Computed values

Calculations on crystalline Pt₃Mo in contact with HfO₂, interfacial oxygen 7 nm⁻² with r2SCAN with HSE06 band edges (remark: a learned potential made the glass; doubtful) yield a φBp of 2.215 eV.
With hybrid DFT (HSE06), we obtain for the silver palladium fluoride AgPdF₆ [Cc, #9] a largest absolute integrated magnetization in any Ag atomic sphere of 0.64 μB.
Calculations on the hafnium palladium antimonide Hf₃Pd₄Sb₄ [Pm, #6] with DFT (r2SCAN) yield a minimum palladium–antimony bond distance d_min of 2.61 Å, a minimum hafnium–antimony bond distance d_min of 2.80 Å and a minimum hafnium–palladium bond distance d_min of 2.93 Å.
Calculations on Mg₂InPN₄ [Pmn2₁, #31] with DFT (r2SCAN) yield a maximum phonon wavenumber of 980 cm^-1, an ωLO,max at Γ of 980 cm^-1, an average phonon frequency ⟨ω⟩ of 468 cm^-1, a Debye temperature from the mean phonon frequency of 898 K, a maximum phonon gap of 122 cm^-1 and a vibrational energy at 0 K of 87.1 meV per atom.
With DFT (r2SCAN), we obtain for Pb₂Mg₂SeTe₃ [P-4m2, #115] a mean atomic volume of 37.7 Å³/atom.
Calculations on Hf2SeS3 [P-3m1] (at 600 K) with r2SCAN+rVV10 yield a κ_lat (a axis) of 5.6 W m⁻¹ K⁻¹, a κ_lat (b axis) of 5.6 W m⁻¹ K⁻¹ and a phonon thermal conductivity parallel to c of 1.3 W m⁻¹ K⁻¹.
Calculations on MgCdCo₂Ni₂In₂ [P-4m2, #115] (under 2 GPa) with MS-PBEl yield a magnetization M of 0.34 μB per atom.
With DFT (r2SCAN), we obtain for the europium palladium copper phosphide EuPdCuP₂ [I-4m2, #119] a mean atomic volume of 16.5 Å³/atom.
With r2SCAN+rVV10, we obtain for KSn3As3 [Pnma] a mean Bader basin volume V_Bader of K of 22.3 Å3, a mean Bader basin volume V_Bader of Sn of 26.8 Å3 and a mean Bader basin volume V_Bader of As of 33.3 Å3.
Calculations on GaAs(110)/AlAs(110) with r2SCAN+rVV10 yield a separation work of 1.83 J/m², a minimum interfacial distance of 2.45 Å and an interface dipole of 0.0765 eV.
With DFT (r2SCAN), we obtain for intermetallic Sc₄NiIr₂ [R-3m, #166] an Im ε_inter at ħω = 3 eV of 10 and an Im ε_inter at ħω = 5 eV of 11.
With HSEsol, we obtain for the barium silver phosphide BaAgP [P6₃/mmc, #194] a magnetization M of 0.00 μB per atom.